Q: What does r2SCAN+rVV10 give for Ca3Te2S [P-3m1] (at 300 K)?
A: The median heat-carrier MFP is 32 nm, the median phonon group velocity (heat-carrying modes) is 2.1 km/s and the median lifetime of the phonons responsible for heat conduction is 15 ps.

Task: estimate the r2SCAN meta-GGA result for the (111) surface of La21Mn8C12Sb7 [Fm-3m] (ending in Mn over 3 C and, on the other side, ending in La over Mn).
Answer: surface energy averaged over both terminations 0.96 J/m^2 and mean tensile surface stress τ (in-plane average) 0.8 N/m